First-principles data

According to r2SCAN, Ba$_{2}$ScNpO$_{6}$ (Fm$\bar{3}$m) has a hull distance of 0.0 meV atom⁻¹, a cohesive energy per atom of 6.42 eV/atom, a density ρ of 7.09 g/cm^3 and a formation energy per atom including spin-orbit coupling of -3.489 eV/atom.

According to r2SCAN+rVV10, RbKTcBr$_{6}$ (P$\bar{3}$1c) has a hull distance of 99 meV atom⁻¹, a cohesive energy per atom of 3.12 eV/atom and a density ρ of 3.58 g/cm^3.

At the r2SCAN+rVV10 level, Pb$_{3}$GaCl$_{7}$ (C2/m) shows a hull distance of 121 meV atom⁻¹, a cohesive energy per atom of 3.21 eV/atom, a density ρ of 4.96 g/cm^3 and a formation energy per atom including spin-orbit coupling of -1.162 eV/atom.

At the r2SCAN level, K$_{3}$BiO$_{4}$ (P$\bar{1}$) shows a hull distance of 0.0 meV atom⁻¹, a cohesive energy per atom of 3.46 eV/atom, a density ρ of 4.28 g/cm^3 and a formation energy per atom including spin-orbit coupling of -1.383 eV/atom.

At the r2SCAN+rVV10 level, NaNp$_{2}$Br$_{8}$ (P$\bar{1}$) shows a hull distance of 39 meV atom⁻¹, a cohesive energy per atom of 3.81 eV/atom, a density ρ of 5.28 g/cm^3 and a formation energy per atom including spin-orbit coupling of -1.709 eV/atom.

At the r2SCAN level, InB3O6 (Ibam) shows a hull distance of 91 meV atom⁻¹, a cohesive energy per atom of 6.13 eV/atom and a density ρ of 4.37 g/cm^3.

According to r2SCAN+rVV10, UAs$_{2}$O$_{6}$ (C2/m) has a hull distance of 23 meV atom⁻¹, a cohesive energy per atom of 5.41 eV/atom, a density ρ of 6.55 g/cm^3 and a formation energy per atom including spin-orbit coupling of -2.169 eV/atom.

According to r2SCAN+U+rVV10, Cs$_{2}$LiMoBr$_{6}$ (Fm$\bar{3}$m) has a hull distance of 1 meV atom⁻¹ and a density ρ of 4.58 g/cm^3.